Calculated properties

At the r2SCAN+U level, CaLaMnMoO6 in Pc shows a shear elastic modulus of 62.3 GPa, an E-modulus of 164 GPa, a Poisson's ratio of 0.31, a mass per unit volume of 5.61 g cm⁻³, an inverse volume compressibility of 147 GPa and a universal elastic anisotropy index of 0.12. According to r2SCAN+rVV10, FrFe2Te3 in Cmcm has a CBM effective mass of 2.70 m0. At the r²SCAN level, YSc3 in P-6m2 shows a L* (CIELAB colour) of 79, a colour parameter a* of 0.00, a b* of -2 and a C* (CIELAB color) of 2. At the r²SCAN level, Y2PbC in P63/mmc shows a DOS within ~0.2 eV of EF of 0.371 states/eV per atom, a G_VRH of 50.59 GPa, a VRH Young's modulus of 125.3 GPa, a single-crystal elastic constant C11 of 153.3 GPa, a single-crystal elastic constant C12 of 47.81 GPa and a single-crystal elastic constant C13 of 40.91 GPa. At the r²SCAN level, orthorhombic Pd-Ga compound Pd5Ga6 in Immm shows a volume-specific absorption cross-section σ_abs/V of a small sphere in H₂O (400–700 nm) of 21 μm²/μm³ and a volume-specific absorption cross-section σ_abs/V of a small sphere in H₂O (700–1350 nm) of 4.3 μm²/μm³. At the PBEsol level, tetragonal Ta-W compound Ta4W in I4/m shows a mass per unit volume of 17.50 g cm⁻³, an energy relative to competing phases of 0 meV per atom and a total DOS at the Fermi energy of 1.05 per eV per atom. At the r2SCAN+U level, triclinic Na6Ca3Mn(CO3)6F2 in P1 shows an on-site magnetic moment m_Mn of 4.20 μB. According to r2SCAN and r2SCAN+rVV10, tetragonal thallium mercury tin selenide (Tl2HgSnSe4) in I-42m (remark: signs depend on the cell's orientation) has an EO coefficient r63 of -1.09 pm/V and an EO coefficient r41 of -0.63 pm/V. According to r²SCAN, the (0001) surface plane of hexagonal scandium iron germanide (ScFe6Ge6) in P6/mmm (terminated by a half-occupied layer of Ge, with Ge beneath) has a work function of 5.1 eV. According to r²SCAN, monoclinic cerium actinium protactinium nitride (CeAc2PaN4) in P2/m has a net magnetic moment μ of 0.0 μ_B/atom. At the HSE06 level, Ar_i diffusion in zincblende aluminum arsenide (q=0) shows an activation energy for 3D migration of 1.17 eV. At the r2SCAN+rVV10 level, trigonal cesium magnesium indium chloride (CsMgInCl6) in P312 shows an energy spacing of the two uppermost valence bands of 0.00 eV.